First-principles data

Q: What does GGA-PBEsol give for the hafnium titanium vanadium oxide Hf2TiVO8 [P-1, No. 2]?
A: The unit cell volume (12 atoms) is 134.1 Å³.

Task: estimate the LDA result for the thallium lithium mercury telluride TlLiHgTe2 [I-4m2, No. 119].
Answer: conventional cell volume 273.0 Å³ and number of atoms in the cell 10

Task: estimate the r²SCAN result for SrGe3Si4 [P-3m1, No. 164].
Answer: unit cell volume (16 atoms) 359.7 Å³

Q: What does HSE06 give for Zr4Ti4SiGe3 [I4mm]?
A: The volume of the unit cell is 429.0 Å³, the number of atoms in the cell is 24 and the volume per atom is 17.88 Å³.